Simulation summary

crystal & symmetry & system & method & remark & result \\
\hline
HfSi(111) (FeB structure)/TiN(001) interface & - & - & r2SCAN+rVV10 & - & interface separation energy 1.79 J/m²; metal–substrate work of adhesion W$_a$ (not exceeding 2σ_metal) 1.79 J/m²; angle of contact 90 deg; metal–substrate distance 1.60 Å \\
Ba$_2$CdAmO$_6$ & Fm-3m & - & DFT (r2SCAN) & - & ΔH$_f$ -2.46 eV atom⁻¹ \\
orthorhombic dimanganese boride(111) & - & terminated by Mn over 2 Mn & DFT (r2SCAN) & - & direction-averaged surface stress (tensile positive) 0.3 N/m \\
Zr6CuZn & Pm-3 & - & DFT (r2SCAN) & - & N_4d(E$_F$) of Zr in states/(eV·Zr atom) 1.22; N_3d(E$_F$) of Cu in states/(eV·Cu atom) 0.13; N_3d(E$_F$) of Zn in states/(eV·Zn atom) 0.022 \\
PbPaNS$_2$ & P4/nmm & - & r2SCAN + SOC & - & spin-splitting energy ΔE (VB) 0.00 meV; linear-in-k valence-band spin-splitting parameter 0.00 eV Å; energy separation of the spin-split conduction bands 0.00 meV; conduction-band spin-splitting constant α 0.00 eV Å \\
BaAgSeF & P4/nmm & +2% uniaxial strain along [100] & PET-OMAD-S+D3(BJ) (machine-learned potential) & - & lowest zone-centre optic mode frequency (negative when imaginary) 55.67 1/cm \\
rutile titanium(IV) oxide & P4$_2$/mnm & In substituting for Ti, in the growth that favours it most & r2SCAN with HSE06 band edges & further charges may be stable & formation energy E$_f$ of the defect with charge +1 for a Fermi level at the top of the valence band 2.72 eV; formation energy E$_f$ of the defect with charge 0 for a Fermi level at the top of the valence band 2.42 eV; formation energy E$_f$ of the defect with charge -1 for a Fermi level at the top of the valence band 2.48 eV \\
CdThV$_2$O$_8$ & I-4m2 & - & hybrid DFT (HSE06) & - & calculated band gap 4.61 eV \\
YPt2Au & I4/mmm & - & DFT (r2SCAN) & - & elastic constant C$_{11}$ 212 GPa; elastic constant C$_{12}$ 123 GPa; elastic constant C$_{13}$ 133 GPa; elastic constant C$_{33}$ 229 GPa; elastic constant C$_{44}$ 76.2 GPa; elastic constant C$_{66}$ 83.6 GPa \\
CuAl$_2$(110) covered by MnGa(101) & - & - & r2SCAN+rVV10 & - & work of separation per unit area 2.31 J/m²; shortest nearest-neighbour distance across the interface 2.54 Å; work function of the film minus that of the substrate 0.07 eV \\
Ag2Al2TeS3 & C2 & - & DFT (r2SCAN) & - & elastic constant C$_{11}$ 82.3 GPa; elastic constant C$_{12}$ 49.6 GPa; elastic constant C$_{13}$ 46.0 GPa; elastic constant C$_{22}$ 75.7 GPa; elastic constant C$_{23}$ 51.8 GPa; elastic constant C$_{33}$ 90.3 GPa \\
Li$_2$MnBr$_5$ & Cm & - & r2SCAN+U+rVV10 & - & effective mass of electrons along the crystallographic b axis 0.36 m0; m$_e$* (8° from [100]) 2.0 m0; electron effective mass at 8° from the normal to the ab plane 25 m0 \\